Calculated properties

PtN2S2 (#12) / r2SCAN+rVV10 with HSE06 band edges / n-type pinning energy below the conduction band minimum -0.55 eV